{"formula": "KTP-type RbScAsO4F", "xc": "r2SCAN shifted to the HSE06 gap", "static index of refraction (electronic only)": 1.63, "electronic dielectric constant": 2.66, "real refractive index (589 nm)": 1.65, "birefringence Δn at long wavelengths": 0.013, "birefringence at 589 nm": 0.014, "ν_d": 52}
{"formula": "FeCsI3", "sg": "C2/c", "xc": "r2SCAN+U+rVV10 shifted to the HSE06 gap", "static index of refraction (electronic only)": 2.01, "electronic dielectric constant": 4.06, "real refractive index (589 nm)": 2.09, "birefringence Δn at long wavelengths": 0.046, "birefringence at 589 nm": 0.061, "ν_d": 18}
{"formula": "Bi2Si3O9", "sg": "P63/m", "xc": "r2SCAN shifted to the HSE06 gap", "static index of refraction (electronic only)": 1.83, "electronic dielectric constant": 3.34, "real refractive index (589 nm)": 1.86, "birefringence Δn at long wavelengths": 0.035, "birefringence at 589 nm": 0.039, "ν_d": 40}